According to r²SCAN, K2Na2MgZn3P4 (space group Fmm2, orthorhombic) has a lattice constant a of 8.291 Å, a lattice parameter b of 8.328 Å, a unit-cell edge length c of 15.04 Å, a density of 2.997 g/cc, an average nearest-neighbor distance of 2.698 Å and an average distance d_avg from K to the 13 nearest atoms of 3.477 Å.

At the r²SCAN level, Pd5PtZn4 (space group P4/mmm, tetragonal) shows a reflectivity at 450 nm of 52 %, a reflectivity at 550 nm of 59 %, a reflectivity at 633 nm of 62 % and a reflectivity at 650 nm of 63 %.

At the r²SCAN+rVV10 level, BaLaAgCl6 (space group P-31c) shows a ΔE(VB1–VB2) of 0.00 eV.

At the r²SCAN level, Rh4Zn3Ga (space group P4/mmm, tetragonal) shows a zz component of the Rh electric-field-gradient tensor in its principal axis system of 1.24 ×10²¹ V/m², a quadrupole asymmetry parameter for rhodium of 0.72, a zz component of the Ga electric-field-gradient tensor in its principal axis system of 0.11 ×10²¹ V/m², a quadrupole asymmetry parameter for gallium of 0.00, a magnitude of e²qQ/h at the Ga site of 0.448 MHz and a frequency of the uppermost Ga NQR line of 0.224 MHz.

According to WC, Sr2SiGeS6 (space group Fm-3m) (remark: doubtful: the cell and its end members may not have kept one structure) has a mixing energy relative to SrSiS3 and SrGeS3 in the Pm-3m structure of -12.86 meV/atom.

At the r²SCAN level, Ca5Ge3(1 1 2) (space group I4/mcm, tetragonal) (top layer a half-occupied layer of Ca, then Ca) shows an electron work function of 2.36 eV.

According to r²SCAN, CaNi9Zn2 (space group P4/mbm, tetragonal) has a number of electrons in occupied 3d states per Ni atom of 8.9, a Ni 3d-band center vs. E_F (occupied states) of -2.23 eV, a number of electrons in occupied 3d states per Zn atom of 10 and a Zn 3d-band center vs. E_F (occupied states) of -7.33 eV.

According to r²SCAN, Sr2SiO4 (space group P21/m) has an elastic stiffness C11 of 124 GPa, an elastic stiffness C12 of 37.4 GPa, an elastic stiffness C13 of 63.1 GPa, an elastic stiffness C22 of 92.9 GPa, an elastic stiffness C23 of 50.4 GPa and an elastic stiffness C33 of 125 GPa.

At the r²SCAN level, Sr2CuAu3Sn4 (space group P-4m2, tetragonal) shows a Sr 4d projected DOS at the Fermi level (states/eV per Sr atom) of 0.32, a Cu 3d projected DOS at the Fermi level (states/eV per Cu atom) of 0.12, an Au 5d projected DOS at the Fermi level (states/eV per Au atom) of 0.094, a Sn 5s projected DOS at the Fermi level (states/eV per Sn atom) of 0.065 and a Sn 5p projected DOS at the Fermi level (states/eV per Sn atom) of 0.46.

According to r²SCAN, DySnGe (space group Cmcm, orthorhombic) has an elastic stiffness C11 of 139 GPa, an elastic stiffness C12 of 50.0 GPa, an elastic stiffness C13 of 62.0 GPa, an elastic stiffness C22 of 85.6 GPa, an elastic stiffness C23 of 42.9 GPa and an elastic stiffness C33 of 143 GPa.

At the r²SCAN+U level, K2VF5 (space group Immm, orthorhombic) shows a mean atoms-in-molecules (AIM) charge on K of 0.90 e, a mean atoms-in-molecules (AIM) charge on V of 2.12 e and a mean atoms-in-molecules (AIM) charge on F of -0.79 e.

According to HSE06 + SOC, holes in AlSiTe3 (space group P-31m, trigonal) has a (S²σ/τ)_max at room temperature of 18 ×10¹⁰ W/(m K² s), a (S²σ/τ)_max at T = 600 K of 43 ×10¹⁰ W/(m K² s) and a (S²σ/τ)_max at T = 900 K of 61 ×10¹⁰ W/(m K² s).

At the r²SCAN level, Zr8MoSn2 (space group Immm, orthorhombic) shows a zz component of the Mo electric-field-gradient tensor in its principal axis system of -14.9 ×10²¹ V/m², a quadrupole asymmetry parameter for molybdenum of 0.27, a magnitude of e²qQ/h at the Mo site of 7.94 MHz, a frequency of the uppermost Mo NQR line of 2.35 MHz, a zz component of the Sn electric-field-gradient tensor in its principal axis system of 4.46 ×10²¹ V/m² and a quadrupole asymmetry parameter for tin of 0.66.

According to r²SCAN, Ba5RhAg2 (space group C2/c, monoclinic) has a density of electronic states at ε_F of 0.74 per eV per atom.

According to HSE, Ca2MgSi2O7 (space group P-421m, tetragonal) has an electronic contribution to the dielectric constant of 2.66, an index of refraction of 1.63, a refractive index anisotropy (Δn) of 0.008, a sub-gap reflectivity R of 0.057 and an α_el of 13.0 Å³ per formula unit. Measurements on it find a refractive index of 1.633 (akermanite, single crystal, at 589 nm, single listed index) and a size of the birefringence of 0.007 (akermanite, at 589 nm).

According to r²SCAN+rVV10, KMgAuSe2 (space group Cmme) has an E above hull of 16 meV/atom, an energy of cohesion of 3.45 eV atom⁻¹, a density of 5.24 g/cc and a formation enthalpy with spin-orbit coupling of -1.046 eV atom⁻¹.